Computed values

Q: What does r²SCAN+rVV10 give for Ag2Cl3 (C2/c, No. 15)?
A: The energy above the convex hull is 6 meV per atom, the E_coh is 2.69 eV per atom, the D(EF) is 0.58 per eV per atom, the bare electronic specific heat coefficient γ is 6.85 mJ/(mol K²) and the density is 4.78 g cm⁻³.

Q: What does r2SCAN give for BaCuInPd (R3m, No. 160)?
A: The energy above the convex hull is 66 meV per atom, the E_coh is 3.56 eV per atom, the D(EF) is 0.57 per eV per atom, the bare electronic specific heat coefficient γ is 5.40 mJ/(mol K²) and the density is 6.80 g cm⁻³.

Task: estimate the PBEsol+DMFT result for Ir2AgRu4 (Imm2).
Answer: Sommerfeld coefficient γ 19.075 mJ/(mol K²)

Task: estimate the r²SCAN+DMFT at 600 K with a fixed double counting result for DyFeAl4 (Pmma) (remark: 4f levels left out).
Answer: magnetic-ion contribution to the states at the poorer edge of the DMFT gap (0 if there is no gap or a wide band sets it) 0.00 % and electronic heat capacity coefficient by DMFT 7.62 mJ/(mol K²)

Task: estimate the PBEsol+DMFT result for MoPt2 (Immm, No. 71) (at a pressure of 12 GPa).
Answer: Sommerfeld coefficient γ 4.437 mJ/(mol K²)

Task: estimate the r2SCAN result for Rh2SbAs (Pmc21).
Answer: energy above the convex hull 42 meV per atom, E_coh 4.57 eV per atom, D(EF) 0.41 per eV per atom, bare electronic specific heat coefficient γ 3.84 mJ/(mol K²), density 9.65 g cm⁻³ and ΔHf (incl. SOC) -0.490 eV per atom

Q: What does r²SCAN+U give for AlB2FeO6 (R-3, No. 148)?
A: The phonon entropy at 50 K is 2 J/(mol K), the phonon entropy at 100 K is 14 J/(mol K), the phonon entropy at 200 K is 60 J/(mol K), the phonon entropy at 298 K is 110 J/(mol K), the phonon entropy at 600 K is 235 J/(mol K) and the phonon entropy at 1000 K is 348 J/(mol K).

Task: estimate the r2SCAN result for AgLaSn (P63mc, No. 186).
Answer: energy above the convex hull 0.0 meV per atom, E_coh 4.08 eV per atom, D(EF) 0.08 per eV per atom, bare electronic specific heat coefficient γ 0.57 mJ/(mol K²), density 7.55 g cm⁻³ and ΔHf (incl. SOC) -0.725 eV per atom

Task: estimate the r2SCAN result for AgAl2Y3 (P4/mmm, No. 123).
Answer: energy above the convex hull 27 meV per atom, E_coh 4.14 eV per atom, D(EF) 0.60 per eV per atom, bare electronic specific heat coefficient γ 8.46 mJ/(mol K²) and density 5.02 g cm⁻³

Q: What does PBEsol+DMFT give for Pt5Ru (P4/mmm, No. 123)?
A: The Sommerfeld coefficient γ is 23.904 mJ/(mol K²).

Q: What does PBEsol+DMFT give for BiO3V (Pm-3m, No. 221) (cell parameters taken from AlBiO3)?
A: The Sommerfeld coefficient γ is 21.050 mJ/(mol K²).

Task: estimate the r2SCAN result for amorphous Fe80B15Cr5 (remark: a learned potential made the glass).
Answer: vibrational entropy at 300 K 3.14 k_B per atom and zero-point vibrational energy 45.6 meV per atom

Task: estimate the r²SCAN+rVV10 result for Te7Y4 (P-42m, No. 111).
Answer: energy above the convex hull 38 meV per atom, E_coh 4.67 eV per atom, D(EF) 0.13 per eV per atom, bare electronic specific heat coefficient γ 3.5 mJ/(mol K²), density 6.29 g cm⁻³ and ΔHf (incl. SOC) -1.492 eV per atom

Q: What does r²SCAN+rVV10 give for Au5Bi6 (C2/m, No. 12)?
A: The energy above the convex hull is 50 meV per atom, the E_coh is 3.08 eV per atom, the D(EF) is 0.39 per eV per atom, the bare electronic specific heat coefficient γ is 10.0 mJ/(mol K²), the density is 13.45 g cm⁻³ and the ΔHf (incl. SOC) is 0.085 eV per atom.

Q: What does r²SCAN, quasi-harmonic to first order, at constant pressure, with the electrons' part, if any give for Hf3Ni2Ti (Fd-3m, No. 227)?
A: The r2SCAN isobaric heat capacity at 300 K is 151.2 J/(mol K).

Q: What does r2SCAN give for Mo2Co3Ir3 (P-6m2)?
A: The energy above the convex hull is 73 meV per atom, the E_coh is 6.00 eV per atom, the D(EF) is 0.44 per eV per atom, the bare electronic specific heat coefficient γ is 8.24 mJ/(mol K²), the density is 14.8 g cm⁻³ and the ΔHf (incl. SOC) is -0.150 eV per atom.